Simulation summary

Formula & Space group & Case & Functional & Result & lab value \\
\hline
MnZnMg$_{6}$O$_{8}$ & P4/mmm & - & HSE06 & calculated band gap 3.27 eV & - \\
VPb$_{3}$Br$_{8}$ & R$\bar{3}$m & - & r2SCAN+U+rVV10 & energy of formation -1.04 eV/atom & - \\
CrNa$_{3}$O$_{4}$ & Pnma & - & r2SCAN+U & bulk modulus 47 GPa & - \\
Gd2S3-type Y$_{2}$O$_{3}$(001) surface & Pnma & 6.4 Å film & PBEsol & surface energy 1.47 J/m2 & Y2O3 (cubic, Ia-3): mean surface energy 1.66 J/m² (surface enthalpy) \\